First-principles data

## AlB<sub>4</sub>N<sub>5</sub> (I-4, No. 82)
BEEF-vdW results
B<sub>0</sub>: 316 GPa

## cubic CaAuBi (110), terminated by a half-occupied layer of CaAuBi over CaAuBi
r2SCAN+rVV10 results
surface relaxation Δz of the outer Ca atoms (relative to the slab center, outward positive): -0.53 angstrom
surface relaxation Δz of the outer Au atoms (relative to the slab center, outward positive): 0.04 angstrom
surface relaxation Δz of the outer Bi atoms (relative to the slab center, outward positive): 0.38 angstrom

## In<sub>7</sub>P<sub>2</sub>As<sub>2</sub>Sb<sub>3</sub> (R3m, No. 160)
HSE results
formation enthalpy: -0.25 eV atom⁻¹

## KHClI (Pm, No. 6), under 4 GPa pressure
DFT-LDA results
cell volume per atom: 23.1 Å³/atom

## VOBrCl (C2, No. 5)
HSE results
calculated direct gap E<sub>g</sub>^dir: 2.78 eV

## P4/mmm Sr<sub>2</sub>Nb<sub>5</sub>O<sub>9</sub>(001) on P-6m2 WC(10-10)
r2SCAN+rVV10 results
work of separation: 2.94 J/m2
shortest film–substrate distance: 2.27 angstrom
interfacial contact potential: -2.80 eV

## Ba2CuZn3Ga4 (P-4m2)
r²SCAN results
resistivity × MFP, worst axis: 25.7 ×10⁻¹⁶ Ω m²

## MgSb<sub>2</sub>F<sub>8</sub> (C2/m, No. 12)
r2SCAN+rVV10 results
conduction-band density-of-states effective mass: 2.1 m_e
300 K effective density of conduction-band states N<sub>C</sub>: 7.7e+19 cm⁻³
energy separation between the two lowest conduction bands: 0.49 eV
m<sub>h</sub>: 2.0 m_e
DOS effective mass m*<sub>DOS</sub> (holes): 5.1 m_e
effective density of states in the valence band at 300 K: 2.9e+20 cm⁻³

## MnPO<sub>4</sub> (Pnma, No. 62)
r2SCAN+U results
remark: without LO-TO splitting
highest-frequency Γ mode without LO–TO splitting: 1181 cm^-1

## R-3c FeBO<sub>3</sub>(0001) deposited on C2/c VS<sub>4</sub>(11-1)
r2SCAN+rVV10 with HSE06 band edges results
VBM of the film relative to the substrate: -2.47 eV
CBM of the film relative to the substrate: -0.291 eV

## Tl<sub>3</sub>Cd<sub>2</sub>MnF<sub>9</sub> (P-3m1, No. 164)
r2SCAN+U results
m* of holes parallel to the (001) plane: 2.3 m_e
c-axis hole mass m<sub>h</sub>,c: 4.8 m_e

## Sr<sub>2</sub>IrBiN (P4/mmm, No. 123)
r2SCAN+rVV10 results
Sr 4d PDOS at E<sub>F</sub> (states/eV/Sr atom): 0.15
Ir 5d PDOS at E<sub>F</sub> (states/eV/Ir atom): 0.61
Bi 6s PDOS at E<sub>F</sub> (states/eV/Bi atom): 0.027
Bi 6p PDOS at E<sub>F</sub> (states/eV/Bi atom): 0.83
N 2p PDOS at E<sub>F</sub> (states/eV/N atom): 0.26

## KBS<sub>2</sub> (R-3c, No. 167)
r²SCAN results
electronic contribution to the dielectric constant: 3.35
lattice contribution to the permittivity ε<sub>latt</sub>: 2.85
n: 1.83
birefringence magnitude: 0.344
sub-bandgap reflectance: 0.086
α<sub>el</sub>: 10.4 Å³ per formula unit

## C<sub>14</sub>H<sub>14</sub>N<sub>4</sub>O<sub>6</sub> (P-1, No. 2)
HSE results
calculated direct gap E<sub>g</sub>^dir: 2.61 eV
calculated band gap with SOC: 2.61 eV

## HoMnO<sub>3</sub> (P6<sub>3</sub>cm, No. 185)
r2SCAN+U results
shear modulus: 79.1 GPa
elastic modulus: 206 GPa
Poisson coefficient: 0.30
crystal density: 7.25 g/cm³
bulk modulus: 169 GPa
universal elastic anisotropy (A<sub>U</sub>): 0.40

## SiSe2 (I4/mcm)
GW (G0W0 from r2SCAN) results
calculated band gap: 3.40 eV
experiment: SiSe2 (phase not stated): band gap 2.4 eV

## LaSc<sub>2</sub>InN<sub>4</sub> (I4/mmm, No. 139)
GGA-PBEsol results
remark: without LO-TO splitting
highest-frequency Γ mode without LO–TO splitting: 540 cm^-1

## SrZrSi<sub>3</sub>O<sub>9</sub> (P-6c2, No. 188), temp. 600 K
r²SCAN results
median phonon MFP for thermal transport: 9.2 nm
median v<sub>g</sub> of heat-carrying phonons: 3.1 km/s
median heat-carrier lifetime: 2.5 ps

## GaVO3 (Cmcm)
r2SCAN+U results
occupation n_4s per Ga atom: 0.5
band center ε_4s − E<sub>VBM</sub> of occupied Ga states: -7.21 eV
occupation n_4p per Ga atom: 0.7
band center ε_4p − E<sub>VBM</sub> of occupied Ga states: -5.28 eV
occupation n_3d per V atom: 3.1
band center ε_3d − E<sub>VBM</sub> of occupied V states: -2.01 eV

## alpha-Zn<sub>3</sub>(BO<sub>3</sub>)(PO<sub>4</sub>)
r²SCAN results
powder SHG coefficient: 0.54 pm/V
maximum SHG coefficient d for parallel pump and harmonic polarizations: 0.99 pm/V
Miller coefficient: 0.060 pm/V

## BeTe (P6<sub>3</sub>mc, No. 186)
r2SCAN+rVV10 results
calculated band gap: 2.49 eV
experiment: BeTe (F-43m): band gap 2.8 eV (indirect)

## K<sub>3</sub>NaSn<sub>3</sub>Se<sub>8</sub> (P4/nbm, No. 125), after r2SCAN+rVV10 structural relaxation
an optimally tuned hybrid with spin-orbit coupling results
calculated band gap: 3.02 eV
experiment: K3NaSn3Se8 (tetragonal): band gap 2.2 eV

## Ti<sub>2</sub>AlN on top of AlN(000-1)
r²SCAN results
interfacial energy per unit area (γ<sub>int</sub>): -0.75 J/m2

## CaZr(AsO<sub>4</sub>)<sub>2</sub> (I-4m2, No. 119)
r2SCAN+U, scaled to measurement results
E<sub>em</sub>(Mn²⁺) from r²SCAN+U: 2.39 eV

## C16H16 (P-4n2)
r2SCAN+rVV10 results
B<sub>0</sub>: 14 GPa

## TaTi<sub>5</sub>Fe<sub>2</sub> (P-4m2, No. 115)
r²SCAN results
calculated band gap: 0.00 eV

## alpha-Sr<sub>2</sub>Cu(BO<sub>3</sub>)<sub>2</sub> (001), terminated by 2 O over SrB
r²SCAN results
surface relaxation Δz of the outer O atoms (relative to the slab center, outward positive): -0.03 angstrom

## PtZn<sub>2</sub> (P-3m1, No. 164)
r²SCAN results
lowest optical-branch frequency at the BZ center (negative for an imaginary mode): 83.69 cm^-1

## BaSrMg<sub>2</sub>Si<sub>2</sub> (P4mm, No. 99)
r²SCAN results
u<sub>rms</sub>,∥c(Si, 298 K): 0.103 angstrom
square root of the mean-square displacement (MSD) of Si along an axis normal to c at 298 K: 0.093 angstrom

## Ba<sub>2</sub>TiPoO<sub>6</sub> (Fm-3m, No. 225)
r²SCAN results
effective mass of electrons: 2.10 m_e

## Sc<sub>6</sub>RuGa<sub>2</sub> (P-62m, No. 189)
r²SCAN results
ε<sub>1</sub> at 633 nm: -1.1
imaginary dielectric function ε<sub>2</sub>(633 nm): 13

## Pd<sub>8</sub>Ag<sub>2</sub>Bi (C2/m, No. 12)
r²SCAN results
unscreened Drude plasma energy: 3.74 eV
smallest principal Drude plasma energy ħω_p: 3.20 eV
localized surface plasmon resonance quality factor −ε<sub>1</sub>/ε<sub>2</sub> at 633 nm: 0.42
α<sub>s</sub> (opaque sample): 35 %
fraction of daylight transmitted by a 10-nm-thick film: 24 %
spectral extent of optical hyperbolicity: 0.00 eV